Simulation summary

## α-Al2O3 [R-3c], C on Al's site next to Zn on Al's site
r²SCAN results
complex binding energy for (C_Al–Zn_Al)³⁺ formed from C_Al²⁺ + Zn_Al⁺ (energy released on pairing): -0.14 eV
complex binding energy for (C_Al–Zn_Al)²⁺ formed from C_Al²⁺ + Zn_Al⁰ (energy released on pairing): 0.52 eV
complex binding energy for (C_Al–Zn_Al)⁺ formed from C_Al⁺ + Zn_Al⁰ (energy released on pairing): 0.56 eV
complex binding energy for (C_Al–Zn_Al)⁰ formed from C_Al⁺ + Zn_Al⁻ (energy released on pairing): 0.82 eV
complex binding energy for (C_Al–Zn_Al)⁻ formed from C_Al⁰ + Zn_Al⁻ (energy released on pairing): 0.37 eV
complex binding energy for (C_Al–Zn_Al)²⁻ formed from C_Al⁻ + Zn_Al⁻ (energy released on pairing): -0.03 eV

## titanium nickel nitride (Ti₅NiN) [Cmc2₁, orthorhombic]
r²SCAN results
remark: the magnetic order is undecided
total magnetic moment per atom: 0.08 μB per atom

## Pb₂Zn₃STe₄ [R3m, rhombohedral]
r²SCAN results
ΔH_f: -0.44 eV per atom

## lanthanum niobium silicide (La₂Nb₃Si₄) [P2₁/c, monoclinic]
r²SCAN results
Re(ε) at 633 nm: 5.7
ε_2 at 633 nm: 19

## ordered PbS₀.₄Se₀.₆ [I4/mmm, tetragonal]
AM05 results
remark: doubtful: the gap is so narrow that the bands may be inverted
directionally averaged hole effective mass (harmonic mean): 0.105 mₑ

## Sc₈CoAu₂ intermetallic [C2/m, monoclinic]
r²SCAN results
ρλ along the worst axis: 76.6 ×10⁻¹⁶ Ω m²
transport spin polarization: 75 %

## BaRhZn intermetallic [P6̄m2, hexagonal]
r²SCAN results
Ba 5d partial density of states at the Fermi level per eV per Ba atom: 0.29
Rh 4d partial density of states at the Fermi level per eV per Rh atom: 0.38
Zn 3d partial density of states at the Fermi level per eV per Zn atom: 0.017

## potassium iron silver fluoride (KFeAgF₆) [C2, monoclinic], (100) facet, 5.9 Å film
r²SCAN results
surface ionization potential (IP): 7.68 eV